Simulation summary

With r²SCAN shifted to the HSE06 gap, we obtain for Ba2SrNp3N8 (R3m, rhombohedral) a refractive index at long wavelengths of 2.72, an electronic permittivity of 7.39, a refractive index at 589 nm of 3.16, a birefringence at long wavelengths of 0.480, a birefringence at 589 nm of 0.798 and an onset of direct absorption at 1 per μm of 2.13 eV.
With r²SCAN+rVV10 shifted to the HSE06 gap, we obtain for CsSrGaSe3 (Cmcm, orthorhombic) a refractive index at long wavelengths of 2.15, an electronic permittivity of 4.63, a refractive index at 589 nm of 2.30, a birefringence at long wavelengths of 0.052, a birefringence at 589 nm of 0.138 and an onset of direct absorption at 1 per μm of 2.26 eV.
Calculations on Li4Sr3As2P2 (Immm) with r²SCAN shifted to the HSE06 gap yield a refractive index at long wavelengths of 2.75, an electronic permittivity of 7.59, a refractive index at 589 nm of 3.09, a birefringence at long wavelengths of 0.163, a birefringence at 589 nm of 0.024 and an onset of direct absorption at 1 per μm of 1.78 eV.
With r²SCAN+U shifted to the HSE06 gap, we obtain for Cu3V2F12·12H2O (P-1, triclinic) a refractive index at long wavelengths of 1.49, an electronic permittivity of 2.22, a refractive index at 589 nm of 1.50, a birefringence at long wavelengths of 0.025, a birefringence at 589 nm of 0.026 and a Abbe number of 49.